First-principles data

Task: estimate the PBE0 result for Pt2SnZrSe8 (P1).
Answer: calculated band gap E_g 1.74 eV

Q: What does DFT-r2SCAN give for Ti16F (P-3m1) (no spin)?
A: The mass density is 4.61 g cm⁻³, the cohesive energy (E_coh) is 4.68 eV per atom and the DOS at E_F is 0.983 per eV per atom.

Task: estimate the DFT-r2SCAN result for AlCuAu2 (P4/mmm).
Answer: ρλ along the worst axis 10.5 ×10⁻¹⁶ Ω m²

Q: What does rev-vdW-DF2 give for CrPdSe4 (P2/m) (spins alternating (100) planes)?
A: The mass density is 6.534 g cm⁻³ and the nearest-neighbor distance averaged over all atoms is 2.495 angstrom.